| Crystal | Space group | Case | Functional | Remark | Result |
|---|---|---|---|---|---|
| Sr2MgWO6 | I4/m | Sr vacancy | r²SCAN with HSE06 band edges | further charges may be stable | ZPL position for electron capture by a center of charge -1 3.34 eV; reorganisation energy λ for electron capture by a centre of charge -1 1.36 eV; mean phonon energy E_ph for capture of an electron by the -1 charge state 50 meV; lower bound on the electron–phonon coupling strength (Huang–Rhys S) for electron capture at defect charge -1 27.3; classical energy barrier to non-radiative electron capture by the defect in charge state -1 0.73 eV; peak photon energy emitted if electron capture by the -1 charge state is radiative 1.98 eV |
| AuPdSrSi₂ | I4̄m2 | +1.2% axial strain in the [110] direction | MACE-MPA-0 (machine-learned potential) | - | volume per atom 19.5 Å³ per atom |
| AuBiSeS | R3m | n-type carriers | r²SCAN + SOC | The undoped crystal's own electrons and holes change the coefficient by 10 μV/K or more up to 10¹⁹ per cm³ at 600 K and up to 10¹⁹ at 900 K, and the second set's often at heavier doping and lower temperature too. Those values hang on the gap, and on giving electrons and holes the same relaxation time. r2SCAN usually makes a gap too narrow. HSE06 gives these bands a gap of 0.71 eV | Seebeck coefficient S at T = 900 K and doping concentration 1e+18 cm⁻³ -46 μV K⁻¹; Seebeck coefficient S at T = 900 K and doping concentration 1e+19 cm⁻³ -119 μV K⁻¹; Seebeck coefficient S at T = 900 K and doping concentration 1e+20 cm⁻³ -141 μV K⁻¹ |
| Ni₄LaGe₂ | I4/mcm | - | r2SCAN | - | CIE L* 74; CIE a* 5; CIELAB b* 3; chroma C* 6 |